{"compound": "rhombohedral Ti8C5", "space_group": "R-3m", "method": "r2SCAN meta-GGA", "volume-normalised absorption cross-section of a small spherical particle in water over 400–700 nm [μm²/μm³]": 14, "volume-normalised absorption cross-section of a small spherical particle in water over 700–1350 nm [μm²/μm³]": 6.2}
{"compound": "Li5SbO5", "space_group": "C2/m", "method": "r²SCAN+SOC", "SOC-corrected r2SCAN band gap [eV]": 3.91}